Computed values

ScNpO4 [Cmmm] by r2SCAN+U → energy of formation -3.49 eV per atom
Fe5Ge [Cmmm] by PBEsol (remark: doubtful: it relaxed to a cell whose proportions differ from the given one's by over 8%) → energy of formation -0.07 eV per atom